Calculated properties

AlCrSnO<sub>6</sub> (P4<sub>2</sub>nm); r²SCAN+U; bulk-to-shear modulus ratio 1.91; speed of sound (longitudinal) 8.37 km s⁻¹; v<sub>t</sub> 4.65 km s⁻¹; average acoustic velocity 5.18 km s⁻¹; Debye temperature (Θ<sub>D</sub>) 715 K; minimum phonon thermal conductivity 2.1 W/(m·K)
NaAuI<sub>6</sub> (P-1); r²SCAN+rVV10; bulk-to-shear modulus ratio 2.07; speed of sound (longitudinal) 1.75 km s⁻¹; v<sub>t</sub> 0.95 km s⁻¹; average acoustic velocity 1.06 km s⁻¹; Debye temperature (Θ<sub>D</sub>) 92 K; minimum phonon thermal conductivity 0.17 W/(m·K)